Simulation summary

## OSb₂Te₂ (C2/m, no. 12)
r2SCAN+rVV10 results
elastic stiffness constant C46: -6.3 GPa